## tetragonal PbHo5Te4 [I4/m, #87]
r²SCAN+rVV10 results
cell volume (20 atoms): 571.2 Å³

## Sc2Co2In [P4/mbm]
r²SCAN results
conventional cell volume: 173.8 Å³
number of atoms in the cell: 10